InSnSb in P6_3mc by r²SCAN+D3(BJ) => unit cell volume 175.3 Å³, number of atoms in the cell 6
CsNbMoN4 in F-43m by r²SCAN => conventional cell volume 654.4 Å³, number of formula units Z 4
monoclinic hafnium oxide in P2_1/c by r²SCAN+rVV10 => unit cell volume 137.0 Å³, number of formula units Z 4
SrCa2Te3 in P-3m1 by PET-OMAD-S (machine-learned potential) => unit cell volume (Z = 1) 196.2 Å³, volume per atom 32.71 Å³
CoAl4As4Se in R3m by PET-OMat-S (machine-learned potential) => unit cell volume (hexagonal axes) 691.7 Å³, number of atoms in the cell 30, volume per atom 23.06 Å³
LaPdSb in F-43m by r²SCAN => unit cell volume (Z = 4) 318.5 Å³
cadmium pyrovanadate in C2/m by GGA-PBE => unit cell volume 321.5 Å³, number of atoms in the cell 22, volume per atom 14.61 Å³
CoPdTe4 in P2/m by r²SCAN+rVV10 => unit-cell volume (6 atoms) 141.3 Å³
ordered Ga0.25In0.75P in Pmn2_1 by HSE => unit cell volume 388.1 Å³, number of atoms in the cell 16
HfVCN in Pmn21 by GGA-PBEsol => unit cell volume 85.22 Å³, number of formula units Z 2, volume per atom 10.65 Å³
BaCuTe2O7 in Ama2 by r²SCAN => cell volume 619.1 Å³, number of atoms in the cell 44
L12 PtFe3 in Pm-3m by EAM (force field) => cell volume (4 atoms) 47.73 Å³
V2O5 in P21/m by r²SCAN+rVV10 => volume of the conventional unit cell (14 atoms) 180.6 Å³
chromium(III) sulfide in R-3c by r²SCAN => unit-cell volume (hexagonal axes, Z = 6) 513.3 Å³, volume per atom 17.11 Å³
NaTaN2 in R-3m by GGA-PBEsol => volume of the conventional unit cell (hexagonal axes, 12 atoms) 141.9 Å³
V2CoIr9 in P4/mmm by r²SCAN => cell volume 165.0 Å³, number of formula units Z 1